First-principles data

Mg2AsN3 (Cmc21) was studied in DFT-HSE06, where its magnetic moment per formula unit equals 0.00 μB.
Within r²SCAN+rVV10, Cs<sub>2</sub>MnBr<sub>5</sub> (P4/mmm, tetragonal) is found to have a magnetic moment per formula unit of 0.00 μB.
Within DFT-r2SCAN, Cd4Zn12Se15 (I-43m) is found to have a magnetic moment per formula unit of 0.00 μB.
Ca(SeCN)2 (C2/c) was studied in DFT-HSE06, where its magnetic moment per formula unit equals 0.00 μB.
Within DFT-r2SCAN, Ga<sub>4</sub>Al<sub>2</sub>O<sub>9</sub> (P-1, triclinic) is found to have a magnetic moment per formula unit of 0.00 μB.
Within DFT-r2SCAN, NbMoCo<sub>6</sub> (P4/mmm, tetragonal) (remark: another spin order may be lower) is found to have a magnetic moment per formula unit of 5.36 μB.
GdRuGa<sub>3</sub> (Pm-3m, cubic) was studied in PBE+U, where its magnetic moment per formula unit equals 2.34 μB.
Zn<sub>23</sub>N<sub>16</sub> (P1, triclinic) was studied in DFT-r2SCAN, where its magnetic moment per formula unit equals 0.00 μB.
NaV<sub>2</sub>F<sub>6</sub> (P4/nbm, tetragonal) was studied in DFT-r2SCAN, where its magnetic moment per formula unit equals 5.00 μB.
Within r²SCAN+rVV10, RbCu<sub>4</sub>Se<sub>3</sub> (P4/mmm, tetragonal) is found to have a magnetic moment per formula unit of 0.00 μB.
Within r²SCAN+rVV10, α-PbO2-type SnO2 (Pbcn) is found to have a magnetic moment per formula unit of 0.00 μB.
Na<sub>3</sub>SbTe<sub>3</sub> (P2<sub>1</sub>3, cubic) was studied in r²SCAN+rVV10, where its magnetic moment per formula unit equals 0.00 μB.
Na4V2O7 (C2/m) was studied in DFT-r2SCAN, where its magnetic moment per formula unit equals 0.01 μB.
ZrTi2Al (Amm2) was studied in DFT-r2SCAN, where its magnetic moment per formula unit equals 0.00 μB.
Within DFT (LDA), LiCrC<sub>2</sub>O<sub>6</sub> (R32, rhombohedral) (remark: another spin order may be lower) is found to have a magnetic moment per formula unit of 3.0 μB.
Within DFT-PBEsol, Sc<sub>3</sub>SnN (Pm-3m, cubic) is found to have a magnetic moment per formula unit of 0.00 μB.